First-principles data

| Crystal | Symmetry | Theory | Average imaginary part of the interband relative permittivity (800–2500 nm) |
|---|---|---|---|
| Cu₁₅Au₄Ge | P4/mmm | r2SCAN meta-GGA | 27 |
| Pt₂RhAl | Fmmm | r2SCAN meta-GGA | 57 |